First-principles data

At the PET-OMat-S (machine-learned potential) level, FeCoPtNi5 [Pmm2] shows a conventional cell volume (Z = 1) of 92.61 Å³ and a volume per atom of 11.58 Å³.
At the r2SCAN level, NaReSiO₆ [P1̄] shows a conventional cell volume of 1112 Å³ and a number of atoms in the cell of 72.
According to r2SCAN+rVV10, Ba₂AuSb [Fm3̄m] has a conventional cell volume of 551.0 Å³ and a number of atoms in the cell of 16.
At the r2SCAN level, AuAsO4 [C2/c] shows a conventional cell volume (24 atoms) of 368.4 Å³.
At the r2SCAN+rVV10 level, TlBi₂SbTe₂I₆ [C2] shows a conventional cell volume of 1987 Å³ and a number of atoms in the cell of 48.
According to rMS-RPBEl, LiScPtSn [F-43m] has a conventional cell volume (Z = 4) of 274.7 Å³.
At the PBEsol level, WSb2 [Pa-3] shows a conventional cell volume (Z = 4) of 291.0 Å³.
According to PBEsol, Zr₃NbN₃ [Cmcm] has a conventional cell volume (28 atoms) of 363.4 Å³.
According to r2SCAN, Sc₂S [P4/nmm] has a conventional cell volume (6 atoms) of 123.7 Å³ and a volume per atom of 20.61 Å³.
At the PBEsol level, bcc Nb shows a conventional cell volume (2 atoms) of 35.02 Å³ and a volume per atom of 17.51 Å³.
According to optPBE-vdW, Sr₂Mg₂HfScAu₄ [C222] has a conventional cell volume (Z = 2) of 496.3 Å³.
According to PBEsol, Sc₃CoAu₂ [P4/mmm] has a conventional cell volume of 104.8 Å³, a number of atoms in the cell of 6 and a volume per atom of 17.47 Å³.